First-principles data

According to SG4, Mo3Sb [Pm-3n] has a unit-cell volume of 129.7 Å³ and a number of formula units Z of 2. At the LAK level, tetragonal PbK₂Br₆ [P4/mnc, #128] shows a unit-cell volume (Z = 2) of 609.2 Å³ and a volume per atom of 33.85 Å³. According to r²SCAN+rVV10, Heusler SnPd₂Tm has a unit-cell volume (16 atoms) of 294.1 Å³ and a volume per atom of 18.38 Å³. According to GGA-PBE, Fe2P-type Pt2Ge [P-62m] has a unit-cell volume of 142.4 Å³, a number of formula units Z of 3 and a volume per atom of 15.82 Å³. At the r²SCAN level, hexagonal TaLaSi₃ [P6₃/mmc, #194] shows a unit-cell volume of 193.9 Å³ and a number of formula units Z of 2. At the r²SCANh level, tetragonal SrC₂ [I4/mmm, #139] shows a unit-cell volume (6 atoms) of 114.2 Å³ and a volume per atom of 19.04 Å³. At the GGA-PBEsol level, K2CaC2O6 [R-3m] shows a unit-cell volume (hexagonal axes, Z = 3) of 450.5 Å³. At the PET-MAD-S 1.6 (machine-learned potential) level, Hf3Nb2WN6 [Cmmm] shows a unit-cell volume of 266.6 Å³ and a number of formula units Z of 2.